We ran DFT-r2SCAN on Ba4PtP in P2/m, #10 (+0.5% equibiaxial strain in (010)) and found that its lowest zone-center optical phonon frequency (negative if imaginary) is 45.89 1/cm. We ran SevenNet-0 (machine-learned potential) on ScTiW4 in F-43m (on the lattice of ScTiFe4) and found that its lowest zone-center optical phonon frequency (negative if imaginary) is -40.03 1/cm. We ran DFT-r2SCAN on TiMo5 in Cmmm, #65 and found that its lowest zone-center optical phonon frequency (negative if imaginary) is 145.4 1/cm. When Ag2CuSbTe4 in I-42m (-1% uniaxial strain along [100]) is calculated with PET-OMAD-S (machine-learned potential), the lowest zone-center optical phonon frequency (negative if imaginary) is 27.06 1/cm. We ran PET-OMat-S (machine-learned potential) on NbCo4Ga in F-43m, #216 and found that its lowest zone-center optical phonon frequency (negative if imaginary) is -63.37 1/cm. We ran r²SCAN+D3(BJ)-ATM on GeBiTe3 in R-3, #148 and found that its lowest zone-center optical phonon frequency (negative if imaginary) is 29.95 1/cm. We ran DFT-r2SCAN on Cs2Cu2Cl2IBr in Amm2, #38 (ε_[001] = +3%, uniaxial) and found that its lowest zone-center optical phonon frequency (negative if imaginary) is 36.09 1/cm. We ran DFT-PBEsol on Ca4GeSe5 in I4, #79 and found that its lowest zone-center optical phonon frequency (negative if imaginary) is 76.54 1/cm, its ε∞ (isotropic average) is 7.562, its zero-frequency electronic refractive index (directional average) is 2.750 and its double refraction (ne − no) is 0.148.